Calculated properties

formula & symmetry & case & experiment & functional & remark & heat of formation [eV/atom] \\
\hline
KCeCdCl6 & P-31c, no. 163 & - & - & r2SCAN+U & - & -2.14 \\
GdxY1−xVO4 (x = 0.25) & I41/amd, no. 141 & configurationally random alloy & - & r2SCAN & - & -3.28 \\
TiAuZn2 & Fm-3m, no. 225 & - & - & r2SCAN & - & -0.23 \\
Ag3BiSe4 & P21/c & - & - & r2SCANh & - & -0.20 \\
W2Re3S6Se4 & Cm, no. 8 & - & - & r2SCAN+D3(BJ) & - & -0.56 \\
ZrMoSe3Te & P3m1, no. 156 & - & - & HSE06 & doubtful: it includes the strain energy of another functional's geometry & -0.82 \\
Tl2MnBr5 & Cm, no. 8 & - & - & r2SCAN+U+rVV10 & - & -0.90 \\
copper antimony ditelluride (CuSbTe2) & Pnma, no. 62 & - & - & vdW-DF2 & doubtful: it includes the strain energy of another functional's geometry & -0.01 \\
sodium hydroxide (NaOH) & Pbcm, no. 57 & - & NaOH (Cmcm): formation enthalpy -427 kJ/mol (298 K) & r2SCAN & - & -1.44 \\
ZrNbMo2N4 & Pmm2, no. 25 & - & - & PBEsol & - & -1.03 \\
CaNbNO2 & P4mm & - & - & LDA & doubtful: it includes the strain energy of another functional's geometry & -2.59 \\
CsY3Sb2Te2 & R-3m & - & - & r2SCAN+rVV10 & - & -1.53 \\